Simulation summary

## SnBa₂Se₂S₂ (No. 11)
HSE06 results
computed minimum direct energy gap: 2.61 eV
computed fundamental gap including spin–orbit effects: 2.57 eV
computed lowest direct bandgap including spin-orbit interaction: 2.57 eV

## Ta3Mo2 (I4/mmm)
r2SCAN results
Bader partial charge averaged over Ta sites: 0.39 e
Bader partial charge averaged over Mo sites: -0.59 e

## Ni2ZnB (C2/m)
r2SCAN results
C11: 354 GPa
C12: 156 GPa
C13: 113 GPa
C22: 223 GPa
C23: 174 GPa
C33: 283 GPa

## SnSe₂ (No. 166), 600 K
r2SCAN+rVV10 results
a-axis lattice thermal conductivity: 4.8 W/mK
b-axis lattice thermal conductivity: 4.8 W/mK
lattice thermal conductivity along [001]: 0.83 W/mK